Computed values

Task: estimate the r2SCAN result for Ca8Cr3N8 (C2/m).
Answer: elastic constant C46 0.7 GPa

Task: estimate the r2SCAN result for Li2AgPaS4 (P2/m).
Answer: electron m* (∥ b) 5.1 m_0 and electron effective mass along [101] 6.2 m_0

Q: What does r2SCAN give for Mg3Ag (P63cm)?
A: The average Bader volume of Mg is 9.0 Å^3 and the average Bader volume of Ag is 55.6 Å^3.

Task: estimate the r2SCAN result for a (001) slab of ordered Y3PTe0.5Se1.5 (C2/m) (terminated by Te over Y and, on the other side, terminated by Y over Se).
Answer: surface energy γ̄ (mean of top and bottom surfaces) 0.90 J/m^2 and mean direction-averaged surface stress (tensile positive) 1.3 N/m